First-principles data

We ran PET-OMat-S (machine-learned potential) on Mg3CdPbO6 [R3m] and found that its elastic stiffness c44 is 26.42 GPa, its VRH Poisson's ratio is 0.354, its longitudinal sound velocity v_l (polycrystalline) is 4.769 km s⁻¹, its transverse wave speed c_T in a polycrystalline solid is 2.269 km s⁻¹ and its Debye temperature from elastic constants is 313.7 K.